The Mössbauer signal from 121Sb nuclei in CsRbSb₂Se₄ (C2, No. 5) was studied in r2SCAN+rVV10, where its site-averaged isomer shift δIS (rel. to InSb) equals -4.05 mm/s.
The 121Sb Mössbauer spectrum of CuSb3(PO4)6 (R3) was studied in DFT (r2SCAN), where its site-averaged isomer shift δIS (rel. to InSb) equals 10.02 mm/s.
Within DFT (r2SCAN), the Mössbauer signal from 121Sb nuclei in Sb₄O₇ (P-1, No. 2) is found to have a site-averaged isomer shift δIS (rel. to InSb) of -1.79 mm/s.
The 121Sb Mössbauer spectrum of SrAgSb (P21/m) was studied in r2SCAN+rVV10, where its site-averaged isomer shift δIS (rel. to InSb) equals 1.28 mm/s.
The Mössbauer signal from 121Sb nuclei in Co₃AuSb₁₂ (R-3, No. 148) was studied in r2SCAN+rVV10, where its site-averaged isomer shift δIS (rel. to InSb) equals -1.07 mm/s.
The Mössbauer signal from 121Sb nuclei in Sr₃GdSb₃ (Cc, No. 9) was studied in r2SCAN+rVV10, where its site-averaged isomer shift δIS (rel. to InSb) equals 1.40 mm/s.
The 121Sb Mössbauer spectrum of TmCuSb2 (P4/nmm) was studied in DFT (r2SCAN), where its site-averaged isomer shift δIS (rel. to InSb) equals 0.19 mm/s.
Within r2SCAN+rVV10, the Mössbauer signal from 121Sb nuclei in K₆InSb₃ (P1, No. 1) is found to have a site-averaged isomer shift δIS (rel. to InSb) of 0.70 mm/s.